Calculated properties

According to r²SCAN+rVV10, Cs2Er2PuS6 (space group C2/m) has a conduction-band effective mass along a of 19 m0 and an electron effective mass along b of 44 m0. At the LDA level, MgVRh4Ga2 (space group P4/mmm) shows a mean density of states in a window of roughly ±0.2 eV centred on EF of 0.835 states/eV per atom, a spin polarization near EF of 41.31 %, a maximum spin magnetic moment on a single atom of 0.439 Bohr magnetons, a magnetocrystalline anisotropy K per atom (K > 0 for an easy axis) of 0.027 meV atom⁻¹, a MCA energy density (+ easy axis, − easy plane) of 0.327 MJ/m³ and an orbital magnetic moment of the most magnetic element of -0.008 Bohr magnetons. According to RPA@PBEsol, MnFe3Co2 (space group Pm) (remark: doubtful: it includes the strain energy of another functional's geometry) has a heat of formation of 0.01 eV/atom. At the r²SCAN level, pyrochlore lutetium pyrogermanate (space group Fd-3m) (remark: without LO-TO splitting) shows a maximum zone-center phonon frequency (no LO-TO splitting) of 783 1/cm. At the r²SCAN+rVV10 level, Sr2LaPaAs4 (space group P2/m) shows a mean Bader charge on strontium atoms of 1.43 e, a mean Bader charge on lanthanum atoms of 1.67 e, a mean Bader charge on protactinium atoms of 1.93 e and a mean Bader charge on arsenic atoms of -1.61 e. At the r²SCAN level, orthorhombic perovskite EuRhO3 shows an average Bader volume per Eu atom of 14.4 Å3, an average Bader volume per Rh atom of 11.5 Å3 and an average Bader volume per O atom of 11.1 Å3. At the r²SCAN+rVV10 with HSE06 band edges level, Ta(110) on TiO2-ended BaTiO3(001) (cubic perovskite structure) shows an n-type SBH of 0.06 eV. At the r²SCAN+rVV10 level, TiNbOx glass (Ti:Nb = 71:29) (remark: a learned potential made the glass) shows a k_min(300 K) in the Cahill-Pohl model of 1.1 W/m-K, a Cahill minimum lattice thermal conductivity κ_min at high temperature of 1.2 W/m-K, a longitudinal acoustic (LA) sound velocity vLA of 5.67 km s⁻¹ and a shear sound velocity of 3.07 km s⁻¹. At the r²SCAN+rVV10 level, Na2TlCu2Cl6 (space group P-1) shows a heat of formation of -1.27 eV/atom. At the r²SCAN level, MnFe4IrSi2 (space group P-4m2) shows an Im ε_inter at ħω = 0.5 eV of 51, an Im ε_inter at ħω = 0.75 eV of 31, an Im ε_inter at ħω = 1 eV of 23, an Im ε_inter at ħω = 1.25 eV of 24, an Im ε_inter at ħω = 1.5 eV of 24 and an Im ε_inter at ħω = 2 eV of 21. At the r²SCAN level, Ca2Pt4CuAl3 (space group P-4m2) shows a bare conduction-electron plasma energy Ep of 4.19 eV, a lowest principal unscreened plasma frequency of 4.00 eV, an energy of the lowest plasmon mode of 13.86 eV, a localized surface plasmon resonance quality factor −ε1/ε2 at 633 nm of 0.53, an absorptance averaged over the solar spectrum in the opaque limit of 34 % and a visible light transmittance of a 10 nm film of 30 %. At the r²SCAN with HSE06 band edges level, the point defect Cl(O) in low-temperature monoclinic barium bismuthate (space group P21/c) (4e site at (0.31, 0.01, 0.24), most favorable growth conditions for the defect) (remark: further charges may be stable) shows an E_form (EF at midgap) of 2.62 eV.